{"compound": "boron nitride (BN)", "space_group": "Fmm2, No. 42", "observed": "BN (hexagonal (h-BN), P63/mmc): band gap 5.8 eV (reflection)", "method": "HISS", "theoretical band gap Eg [eV]": 5.29}
{"compound": "Hf4C3", "space_group": "R-3m, No. 166", "method": "hybrid DFT (HSE06)", "theoretical band gap Eg [eV]": 0.00}
{"compound": "NbPt2", "space_group": "I4/mmm", "system": "(110) surface, 9.6 Å film", "method": "hybrid DFT (HSE06)", "theoretical band gap Eg [eV]": 0.00}
{"compound": "ScYAlN3", "space_group": "P-3m1, No. 164", "method": "DD-r²SCANH", "theoretical band gap Eg [eV]": 1.41}
{"compound": "Mn3Sn2V(PO4)6", "space_group": "R3, No. 146", "method": "hybrid DFT (HSE06)", "theoretical band gap Eg [eV]": 2.28}
{"compound": "KBaMo6Te6", "space_group": "P-6, No. 174", "method": "DFT (LDA)", "theoretical band gap Eg [eV]": 0.00}
{"compound": "GaHfF7", "space_group": "Fddd, No. 70", "method": "r²SCAN+rVV10", "theoretical band gap Eg [eV]": 7.23}
{"compound": "Cd4Al6MoO16", "space_group": "I-43m", "method": "GW (G0W0 from r²SCAN)", "theoretical band gap Eg [eV]": 5.58}